compound; space group; system; method; remark; result
monoclinic Pd7Se2 (001) on a cubic SrS (100) substrate; -; -; r2SCAN+rVV10; -; "shortest nearest-neighbor distance across the interface 2.34 Å; interface dipole 1.58 eV"
Ag4SnP10; R3m; holes; r2SCAN + SOC; The undoped crystal's own electrons and holes change the coefficient by 10 μV/K or more up to 10²⁰ per cm³ at 300 K, up to 10²⁰ at 600 K and up to 10²⁰ at 900 K, and the second set's often at heavier doping and lower temperature too. Those values, of which some even have their sign reversed, hang on the overlap, and on giving electrons and holes the same relaxation time. r2SCAN can close a real gap. HSE06 gives these bands no gap; "thermoelectric power (TEP) at 600 K with doping of 1e+18 per cubic centimetre 0 μV K⁻¹; thermoelectric power (TEP) at 600 K with doping of 1e+19 per cubic centimetre 4 μV K⁻¹; thermoelectric power (TEP) at 600 K with doping of 1e+20 per cubic centimetre 32 μV K⁻¹; thermoelectric power (TEP) at 600 K with doping of 1e+21 per cubic centimetre 51 μV K⁻¹"
Zr4In2CO; P-3m1; -; r2SCAN meta-GGA; -; enthalpy of formation -1.17 eV/atom
BiInSn; I41md; -; isotropic Eliashberg theory in r2SCAN; -; isotropic Migdal–Eliashberg critical temperature 4.5 K